Computed values

formula, symmetry, theory, result
cubic GeTe, Fm-3m, revTPSS, unit cell volume 209.6 Å³; number of atoms in the cell 8
CoFe₇B₄, #38, PET-OMat-S (machine-learned potential), unit-cell volume 215.7 Å³; number of atoms in the cell 24
LiInO₂, #12, DFT-r2SCAN, cell volume V 695.7 Å³; number of atoms in the cell 64
perovskite SmCrO₃, -, DFT-PBE, cell volume V (Z = 4) 229.6 Å³; volume per atom 11.48 Å³
Sc₄NO₃, #221, r2SCAN+rVV10, cell volume V 88.53 Å³; number of atoms in the cell 8
In₂Al₂As₃P, #42, DFT-r2SCAN, volume of the unit cell 794.2 Å³; number of atoms in the cell 32; volume per atom 24.82 Å³
CoAu₄Ni₂Cu, #99, optPBE-vdW, cell volume V (8 atoms) 118.4 Å³
Br, #64, PET-OMAD-S+D3(BJ) (machine-learned potential), cell volume V (8 atoms) 220.8 Å³
InGa6YN8, P-42m, PET-MAD-S 1.6 (machine-learned potential), cell volume 202.0 Å³; number of atoms in the cell 16
RhCu₆Ag₂, #44, DFT-r2SCAN, volume of the unit cell (18 atoms) 234.7 Å³
Fe₃Ni₂, #123, DFT-r2SCAN, cell volume (Z = 2) 112.9 Å³
MnReCl₆, #149, r2SCAN+U, unit cell volume 210.2 Å³; number of atoms in the cell 8